DFT results

formula; space group; case; theory; result
junction between Ga0.875In0.125As and MgS on GaAs(110); -; -; HSE06+SOC; "hole barrier from the first layer into the second 2.73 eV; theoretical first layer's gap 1.11 eV; theoretical second layer's gap 4.53 eV"
Mo2TeSe2S; P3m1; -; HSE06 hybrid DFT; theoretical band gap with spin-orbit coupling 0.00 eV
Li3NdP2; P-3m1; (01-11) surface, slab: large; the study of adsorption in HSE06+D4 (starting from r²SCAN's structures); adsorption energy of CO by HSE06+D4 -0.49 eV
PdPt2; I4/mmm; -; r²SCAN+rVV10; volume 15.1 Å³ per atom